Calculated properties

crystal & symmetry & functional & result \\
\hline
Heusler Ni$_2$MnSn & - & r2SCANh & cell volume V (16 atoms) 218.7 Å³ \\
PtPd$_2$NiSi$_4$ & Pm & PBEsol & conventional cell volume 111.7 Å³; number of atoms in the cell 8 \\
GeSiC & P$\bar{3}$m1 & rev-vdW-DF2 & cell volume V 89.99 Å³; number of formula units Z 2 \\
Al$_2$GeSb$_2$ & P6$_3$/mmc & r2SCAN+rVV10 & cell volume 261.4 Å³; number of formula units Z 2 \\
Cu$_2$WO$_6$ & Fddd & r2SCAN & unit cell volume (144 atoms) 1663 Å³ \\
Sr$_2$Mn$_2$AsF$_5$ & I4mm & r2SCAN+U & cell volume V (Z = 2) 344.4 Å³ \\
KBiHf$_2$O$_6$ & Pmm2 & PET-OMAD-S+D3(BJ) (machine-learned potential) & unit cell volume 136.5 Å³; number of formula units Z 1 \\
1:2 ordered perovskite Ba$_3$MgTa$_2$O$_9$ & - & PET-OMAD-S (machine-learned potential) & cell volume V 203.1 Å³; number of formula units Z 1 \\
C6H4N4O2Zn & P212121 & r2SCAN+rVV10 & volume of the unit cell 739.2 Å³; number of formula units Z 4; volume per atom 10.87 Å³ \\
MgAlPSe & R3m & PBEsol & unit cell volume (hexagonal axes, Z = 3) 275.9 Å³; volume per atom 22.99 Å³ \\
Li$_6$TaNb$_4$VCo$_6$Al$_6$ & P1 & r2SCAN+rVV10 & cell volume 314.3 Å³; number of formula units Z 1; volume per atom 13.10 Å³ \\
Pd$_3$Al & P6$_3$/mmc & OFR2 & volume of the unit cell 114.6 Å³; number of formula units Z 2 \\
ScAlN$_2$ & I4$_1$/amd & MACE-MPA-0 (machine-learned potential) & unit-cell volume 160.7 Å³; number of formula units Z 4 \\
Zr$_2$PtPd & Cmmm & LDA & unit cell volume 140.7 Å³; number of atoms in the cell 8 \\
B2 NbRu & Pm-3m & PET-MAD-S 1.6 (machine-learned potential) & volume of the conventional unit cell (Z = 1) 31.78 Å³ \\
Be6CdHgTe8 & F-43m & LDA & unit-cell volume 1545 Å³; number of atoms in the cell 64 \\
Ta$_2$Cr$_3$Ru & R$\bar{3}$m & r2SCAN & unit cell volume (hexagonal axes) 252.5 Å³; number of formula units Z 3 \\
CaAl$_3$ & P6$_3$/mmc & r2SCAN & conventional cell volume 168.3 Å³; number of formula units Z 2 \\
Ta$_2$AlC MAX phase & - & PBEsol, at 300 K with vibrations, on the crystal relaxed again in that & volume of the unit cell (Z = 2) 113.8 Å³ \\
NaLi$_2$MoO$_3$F$_3$ & R3 & HSE06 & volume of the unit cell (hexagonal axes, 30 atoms) 340.4 Å³ \\
BaSrTa2O6 & Amm2 & PBE & cell volume 273.8 Å³; number of atoms in the cell 20; volume per atom 13.69 Å³ \\
MnI$_2$Cl$_8$ & P4$_2$/n & r2SCAN+U+rVV10 & cell volume V 667.5 Å³; number of atoms in the cell 22 \\
Cs$_2$AuI & R$\bar{3}$m & HSE06 & volume of the conventional unit cell (hexagonal axes) 672.9 Å³; number of atoms in the cell 12 \\
SrCO3 & R3m & MACE-MPA-0 (machine-learned potential) & unit cell volume (hexagonal axes, 15 atoms) 205.0 Å³ \\